First-principles data

crystal, symmetry, theory, result
zinc telluride (ZnTe), P6422, MACE-MPA-0 (machine-learned potential), volume of the unit cell 159.4 Å³; number of formula units Z 3; volume per atom 26.57 Å³
C5A3 (Ca5Al6O14), -, r2SCAN, volume of the unit cell (100 atoms) 1272 Å³